{"formula": "Pd5P", "sg": "Cmcm", "case": "(130) surface", "xc": "PET-MAD", "transition-state energy for CH4 dissociation (MLIP energies and geometries) [eV]": 0.64, "adsorption energy of intact CH4 from a machine-learned potential, with geometries optimized by the same potential [eV]": -0.26, "MLIP energy of adjacent coadsorbed CH4 fragments (MLIP-relaxed structures) [eV]": 0.20}